First-principles data

We ran r²SCAN+rVV10 on Cu2CdSnTe2S2 in Fmm2 and found that its modulus of rigidity (G) is 21 GPa and its elastic modulus (E) is 57 GPa.

When ordered ZnSn0.5Si0.5As2 in I-42m, tetragonal is calculated with r2SCAN, the modulus of rigidity (G) is 41.5 GPa, the elastic modulus (E) is 104 GPa, the ν is 0.25, the mass per unit volume is 5.16 g/cm^3, the modulus of hydrostatic compression is 69.7 GPa and the universal elastic anisotropy index is 0.53.

We ran r²SCAN+rVV10 on Y5PtBi2 in Pnma, orthorhombic and found that its modulus of rigidity (G) is 35.5 GPa, its elastic modulus (E) is 89.9 GPa, its ν is 0.27, its mass per unit volume is 7.83 g/cm^3, its modulus of hydrostatic compression is 63.5 GPa and its universal elastic anisotropy index is 0.40.

When La8AuSn2 in C2/m, monoclinic is calculated with r2SCAN, the modulus of rigidity (G) is 13.1 GPa, the elastic modulus (E) is 35.1 GPa, the ν is 0.34, the mass per unit volume is 7.01 g/cm^3, the modulus of hydrostatic compression is 36.0 GPa and the universal elastic anisotropy index is 2.0.